| Formula | Space group | Theory | Calculated energy gap for one spin direction [eV] |
|---|---|---|---|
| RbAg2IrCl8 | P-1 | HSE | 3.32 |
| FMnO | Pm | HSE | 3.47 |
| KO3Pt | R-3 | HSE | 3.62 |
| CaCm(PO4)2 | P-1 | HSE | 6.72 |